Simulation summary

* LaCuSe₂ (P2₁/c, No. 14), Cu-on-La antisite (CuLa), at the allowed chemical potentials that minimize its formation energy: r2SCAN with HSE06 band edges formation energy with Fermi level in mid gap 0.97 eV
* InGa₃AlAs₂Sb₃ (Cm, No. 8), at p = 1.5 GPa: HSE06 volume 26.8 Å³ per atom